Calculated properties

When B2 ZnAu is calculated with DFT (PBE), the volume of the unit cell (Z = 1) is 32.33 Å³ and the volume per atom is 16.17 Å³.
We ran MACE-MPA-0 (machine-learned potential) on Ga3In6BP4As6 in No. 5 and found that its unit cell volume (40 atoms) is 995.9 Å³.
We ran r2SCAN+U on the cesium sodium neptunium chloride CsNaNpCl6 in No. 163 and found that its cell volume is 669.1 Å³ and its number of atoms in the cell is 18.
We ran DFT (PBEsol) on W2PbSnZn2O12 in No. 147 and found that its conventional cell volume (Z = 1) is 208.4 Å³.
We ran r2SCAN+D3(BJ) on the cesium copper oxide CsCuO in No. 139 and found that its cell volume V is 574.2 Å³ and its number of atoms in the cell is 24.
When CsCl-type PdMg in Pm-3m is calculated with DFT (PBE), the cell volume (Z = 1) is 32.39 Å³.
We ran HSE06 hybrid DFT on Mo3W2Al in P4/mmm and found that its unit cell volume (6 atoms) is 92.63 Å³.
When intermetallic Mn3PtPdNi7 in No. 69 is calculated with PET-OMat-S (machine-learned potential), the conventional cell volume (Z = 8) is 1165 Å³.
We ran GFN1-xTB (tight binding) on B3N2P in Fmm2 and found that its cell volume V is 278.4 Å³ and its number of formula units Z is 4.
When C14H20MnN2O14 in P-1 is calculated with r2SCAN+U+rVV10, the cell volume is 466.1 Å³, the number of formula units Z is 1 and the volume per atom is 9.140 Å³.
When GaScN2 in P-6m2 is calculated with DFT (PBEsol), the unit cell volume is 48.56 Å³, the number of formula units Z is 1 and the volume per atom is 12.14 Å³.
We ran DFT (PBE) on the titanium zirconium carbide TiZrC2 in No. 123 and found that its unit cell volume is 46.96 Å³ and its number of atoms in the cell is 4.
We ran HISS on intermetallic Au3Ag in No. 139 and found that its conventional cell volume (8 atoms) is 140.2 Å³.
When the barium platinum gold phosphide Ba3PtAu2P3 in No. 155 is calculated with PET-OMat-S (machine-learned potential), the volume of the conventional unit cell (hexagonal axes) is 697.8 Å³, the number of formula units Z is 3 and the volume per atom is 25.84 Å³.
When yttrium orthotantalate (YTaO4) in No. 109 is calculated with DFT (PBEsol), the unit-cell volume (Z = 4) is 313.7 Å³ and the volume per atom is 13.07 Å³.
We ran r2SCAN meta-GGA on A-site-ordered perovskite Co2LaBaO6 in No. 123 and found that its unit cell volume is 115.7 Å³ and its number of formula units Z is 1.